DFT results

Formula & Symmetry & Method & Result \\
\hline
Na$_6$PbWO$_8$ & P2 & PET-OMat-S (machine-learned potential) & cell volume (16 atoms) 211.0 Å³ \\
Fe$_7$C$_3$ & Pnma & revPBE+D3 & unit-cell volume (40 atoms) 351.6 Å³ \\
ZrSiC$_2$ & P6$_3$mc & PBEsol & unit-cell volume (8 atoms) 104.9 Å³ \\
FeNi$_5$ & P$\bar{6}$m2 & r2SCAN & unit cell volume (6 atoms) 64.36 Å³ \\